Computed values

When V3Ag2 [I4/mmm] (on the lattice of Ti3Ag2) is calculated with PBEsol, the calculated band gap is 0.00 eV.
We ran r²SCAN+rVV10 on Zn3Al2Te6 (zinc aluminum telluride) [R3] and found that its bulk modulus is 39 GPa.
When Sb2Te2Se on MoS2 is calculated with r²SCAN+rVV10 with HSE06 band edges (remark: this method failed a lab check: barrier for holes), the hole barrier from the lower sheet into the upper is -0.982 eV.
We ran r2SCAN on ZnH2C4O4 [C2/c] and found that its hole mass (at 18° from the normal to the ab plane) is 8.2 m_e, its hole mass (at 18° from a) is 9.3 m_e and its hole mass (along b) is 17 m_e.
When monohydrocalcite (CaCO3·H2O) is calculated with r²SCAN+rVV10, the bulk modulus is 58 GPa.
When Ti5Nb5Ge6 (titanium niobium germanide) [Amm2] is calculated with r2SCAN, the permittivity at 633 nm (ε1) is 5.0 and the permittivity at 633 nm (ε2) is 24.
We ran HSE06 on the silicon-vacancy pair (Si_La–V_La) in hexagonal La2O3 [P-3m1] (remark: the host may rearrange around Si_La–v_La(-4); Si_La–v_La(-4) may not be converged; Si_La–v_La can rearrange into a lower defect) and found that its binding energy (positive if they attract) (Fermi level at the conduction band's bottom) is 0.27 eV.
When MgGe3Br8 [R-3m] is calculated with r²SCAN+rVV10, the distance to the next valence band is 0.01 eV.